Computed values

| Crystal | Symmetry | Theory | Remark | Result |
|---|---|---|---|---|
| cubic Al₁₆Ru₇Zr₆ | Fm-3m, #225 | r2SCAN meta-GGA | - | total spin moment 0.00 μB per formula unit |
| tetrataenite (FeNi) | - | GGA-PBE | - | net moment per formula unit 3.25 μB |
| orthorhombic VTaO₄ | Cmmm, #65 | GGA-PBEsol | other calculations of this phase find no net moment | net magnetic moment per f.u. 1.99 Bohr magnetons |
| monoclinic BaSrSbVO₆ | Pm, #6 | GGA-PBEsol | another spin order may be lower | net magnetic moment 0.74 μB per formula unit |
| trigonal ReWS₃Te | P3m1, #156 | LAK | another spin order may be lower | total magnetic moment 0.89 μB per formula unit |
| tetragonal NiBF₅ | I-4, #82 | r²SCAN+U+rVV10 | the magnetic order is undecided | total spin moment 2.00 μB/formula unit |
| orthorhombic Al₂WNb₅Zr₄ | Amm2, #38 | r2SCAN meta-GGA | - | total magnetic moment 0.00 μB/formula unit |
| trigonal Sn₂Sb₂Se₅ | P-3m1, #164 | r²SCAN+rVV10 | - | total magnetic moment 0.00 μB/formula unit |
| rhombohedral FeTl₂BiO₆ | R3, #146 | r²SCANh | not the ground state | magnetic moment 5.0 μB/formula unit |
| tetragonal HfMnAg₂Se₄ | I-42m, #121 | GGA-PBE | - | total spin moment per formula unit 0.00 μB |
| hexagonal RuZrP | - | r²SCAN+rVV10 | - | net magnetic moment 0.00 μB per formula unit |
| Zr2Co | I4/mcm | r2SCAN meta-GGA | - | total spin moment per formula unit 0.00 μB |
| triclinic TiInK₂Br₆ | P-1, #2 | r²SCAN+U+rVV10 | - | net magnetic moment 0.00 μB per formula unit |
| hexagonal Pt₇Mg₁₂Sr₂ | P-6, #174 | r2SCAN meta-GGA | - | total spin moment 0.00 μB/formula unit |
| cubic BiPt₃ | Pm-3m, #221 | r2SCAN meta-GGA | - | total spin moment 0.00 μB per formula unit |
| monoclinic AlCrCu₂O₄ | C2/m, #12 | mBEEF | - | magnetic moment 0.00 μB per formula unit |
| LiLaF4 | I41/a | r2SCAN meta-GGA | - | magnetic moment per formula unit 0.00 μB |
| rhombohedral Hf₂LaSrN₄ | R-3m, #166 | r2SCAN meta-GGA | - | net moment 0.00 μB/formula unit |
| monoclinic RhOF | P2₁/c, #14 | r2SCAN meta-GGA | - | total spin moment per formula unit 0.00 μB |
| orthorhombic HfCaS₃ | Pnma, #62 | r²SCAN+rVV10 | - | total magnetic moment 0.00 μB per formula unit |
| ZnCrF6 | R-3 | r2SCAN meta-GGA | - | total spin moment 2.0 μB per formula unit |
| monoclinic Ni₂MnRhSe₈ | C2/m, #12 | rVV10 | not the ground state | magnetic moment 2.58 μB/formula unit |
| monoclinic NbTiAg₂S₄ | Pc, #7 | r²SCAN+rVV10 | - | magnetic moment 0.00 μB per formula unit |
| BaRhSbO6 | P-31c | MS0 | another spin order may be lower | total spin moment 2.00 μB per formula unit |
| orthorhombic PtGd | Pnma, #62 | r²SCAN+D3 | - | total magnetic moment per formula unit 7.29 μB |
| monoclinic Ru₂Bi₃ScO₉ | C2/m, #12 | GGA-PBEsol | another spin order may be lower | total spin moment 1.97 μB per formula unit |
| trigonal AlCu₃O₆ | P-3m1, #164 | r2SCAN meta-GGA | - | total spin moment 0.00 μB/formula unit |
| hexagonal BiZr₂N | P6₃/mmc, #194 | r²SCAN+rVV10 | - | total spin moment per formula unit 0.00 μB |
| Ca6As3O2 | I4/mmm | r2SCAN meta-GGA | - | net magnetic moment 0.00 μB/formula unit |
| monoclinic ScLaSr₂O₅ | C2, #5 | r2SCAN meta-GGA | - | magnetic moment 0.00 μB/formula unit |
| rhombohedral RuCa₄O₆ | R-3c, #167 | r2SCAN meta-GGA | - | net magnetic moment 0.00 μB per formula unit |
| orthorhombic MnLaSi₂ | Cmcm, #63 | DFT-LDA | other calculations of this phase find no net moment | net moment 1.98 μB/formula unit |